formula; symmetry; system; lab value; theory; result
tetragonal Sc2SnTe; I41/amd; -; -; r2SCAN+rVV10; "hull distance 36 meV atom⁻¹; cohesive energy Ec 4.64 eV atom⁻¹; DOS at the Fermi level 0.18 per eV per atom; Sommerfeld constant without mass enhancement 1.68 mJ/(mol K²); density 5.51 g cm⁻³; DFT+SOC formation energy -1.036 eV atom⁻¹"
orthorhombic Hf6PtZn5; Immm; -; -; r2SCAN; "hull distance 71 meV atom⁻¹; cohesive energy Ec 4.60 eV atom⁻¹; DOS at the Fermi level 0.67 per eV per atom; Sommerfeld constant without mass enhancement 19.1 mJ/(mol K²); density 12.4 g cm⁻³; DFT+SOC formation energy -0.340 eV atom⁻¹"
tetragonal YCoC; P42/mmc; double counting: fixed, bands: pbesol, kelvin: 600; YCoC (P42/mmc): band gap = 0 eV (a metal, no gap), Sommerfeld coefficient = 14.01 mJ/(mol K²); PBEsol+DMFT at 600 K with a fixed double counting, paramagnetic; "DMFT gap in the paramagnetic phase 0.0 eV; mass enhancement m*/m from DFT+DMFT 2.17; DMFT-calculated electronic heat capacity coefficient per f.u. 18.3 mJ/(mol K²); max. long-lived local moment mz (DMFT, PM phase) 0.61 μB; max. local √⟨m_z²⟩ (DMFT) 1.52 μB"
trigonal LaMgPt2P2; P-3m1; -; -; r2SCAN; "hull distance 45 meV atom⁻¹; cohesive energy Ec 5.12 eV atom⁻¹; DOS at the Fermi level 0.20 per eV per atom; Sommerfeld constant without mass enhancement 2.88 mJ/(mol K²); density 9.03 g cm⁻³; DFT+SOC formation energy -1.141 eV atom⁻¹"
Lu2Ni2GaGe3; Amm2; -; -; r2SCAN, harmonic; "ω_upper/ω_lower of the lowest phonon gap (r2SCAN, 1 if none) 1.16; DFT-r2SCAN zero point energy 28.9 meV atom⁻¹; vib. entropy (298 K, r2SCAN) 289.6 J/(mol K)"
Y3Ru2Pt; P4/mmm; -; -; PBEsol+DMFT; linear specific heat coefficient γ 5.928 mJ/(mol K²)
tetragonal Mg14ZnCoO16; P4/mmm; -; -; r2SCAN+U; "S_vib at 50 K 6 J/(mol K); S_vib at 100 K 54 J/(mol K); S_vib at 200 K 253 J/(mol K); S_vib at 298 K 461 J/(mol K); S_vib at 600 K 938 J/(mol K); S_vib at 1000 K 1325 J/(mol K)"
Ti2Se; P63/mmc; -; -; PBEsol+DMFT; linear specific heat coefficient γ 5.283 mJ/(mol K²)
tetragonal LaPd6In; P4/mmm; -; -; r2SCAN; "hull distance 19 meV atom⁻¹; cohesive energy Ec 4.51 eV atom⁻¹; DOS at the Fermi level 0.36 per eV per atom; Sommerfeld constant without mass enhancement 6.72 mJ/(mol K²); density 10.7 g cm⁻³"
orthorhombic MnPd2; Pnma; -; -; r2SCAN, quasi-harmonic to first order, at constant pressure, with the electrons' part, if any; r2SCAN isobaric heat capacity at 300 K 73.8 J/(mol K)
tetragonal Fe2IrPt9; P4/mmm; -; -; r2SCAN; "hull distance 56 meV atom⁻¹; cohesive energy Ec 5.79 eV atom⁻¹; DOS at the Fermi level 0.91 per eV per atom; Sommerfeld constant without mass enhancement 25.7 mJ/(mol K²); density 19.29 g cm⁻³; DFT+SOC formation energy -0.152 eV atom⁻¹"
SrPtIrO6; P312; -; -; r2SCAN; "heat capacity at 50 K and constant volume 32.4 J/(mol K); heat capacity at 100 K and constant volume 72.0 J/(mol K); heat capacity at 200 K and constant volume 132.3 J/(mol K); heat capacity at 298 K and constant volume 168.3 J/(mol K); heat capacity at 600 K and constant volume 207.0 J/(mol K); heat capacity at 1000 K and constant volume 217.8 J/(mol K)"
NiSn2; I4/mcm; -; -; PBEsol+DMFT; linear specific heat coefficient γ 3.555 mJ/(mol K²)
triclinic Ag2BeSiO4; P1; element: Ag; -; r2SCAN, harmonic; "ω_upper/ω_lower of the lowest phonon gap (r2SCAN, 1 if none) 1.19; DFT-r2SCAN zero point energy 76.7 meV atom⁻¹; vib. entropy (298 K, r2SCAN) 172.0 J/(mol K); r2SCAN Ag-projected mean phonon frequency ⟨ω⟩ 85 1/cm; r²SCAN average force constant of silver 58 N/m; 1D u_rms(Ag) at 0 K (r2SCAN) 0.0458 Å"
Ca2Au4SnGe3; P-4m2; -; -; r2SCAN; "hull distance 48 meV atom⁻¹; cohesive energy Ec 3.74 eV atom⁻¹; DOS at the Fermi level 0.35 per eV per atom; Sommerfeld constant without mass enhancement 8.2 mJ/(mol K²); density 9.35 g cm⁻³; DFT+SOC formation energy -0.480 eV atom⁻¹"
RhNiP; F-43m; -; -; PBEsol+DMFT; linear specific heat coefficient γ 4.038 mJ/(mol K²)
cubic La4NiGa6Al6; Im-3m; -; -; a learned potential, quasi-harmonic to first order, at constant pressure, on a structure that the potential relaxed and DFT didn't; heat capacity at constant pressure at 300 K by a learned potential 410 J/(mol K)
CoNi3; R-3m; +0.8% biaxial strain in the (0001) plane; -; PBEsol+DMFT; linear specific heat coefficient γ 73.80 mJ/(mol K²)
tetragonal LaRh4Sn6; I-42m; -; -; r2SCAN; "hull distance 0.0 meV atom⁻¹; cohesive energy Ec 4.75 eV atom⁻¹; DOS at the Fermi level 0.34 per eV per atom; Sommerfeld constant without mass enhancement 8.7 mJ/(mol K²); density 8.83 g cm⁻³; DFT+SOC formation energy -0.630 eV atom⁻¹"
rhombohedral Y4Rh2Pt; R-3m; -; -; r2SCAN; "hull distance 39 meV atom⁻¹; cohesive energy Ec 5.61 eV atom⁻¹; DOS at the Fermi level 0.45 per eV per atom; Sommerfeld constant without mass enhancement 7.42 mJ/(mol K²); density 7.86 g cm⁻³; DFT+SOC formation energy -0.885 eV atom⁻¹"
trigonal Nb2V2CN3; P3m1; -; -; PBEsol+DMFT; linear specific heat coefficient γ 8.384 mJ/(mol K²)
tetragonal Sr2NiBiN; P4/mmm; -; -; r2SCAN; "hull distance 78 meV atom⁻¹; cohesive energy Ec 3.78 eV atom⁻¹; DOS at the Fermi level 0.32 per eV per atom; Sommerfeld constant without mass enhancement 3.85 mJ/(mol K²); density 6.46 g cm⁻³; DFT+SOC formation energy -0.710 eV atom⁻¹"
orthorhombic yttrium nickelate (YNiO3); -; -; -; PBEsol+DMFT; linear specific heat coefficient γ 13.625 mJ/(mol K²)
Ta2BeNb3; R-3m; -; -; PBEsol+DMFT; linear specific heat coefficient γ 13.566 mJ/(mol K²)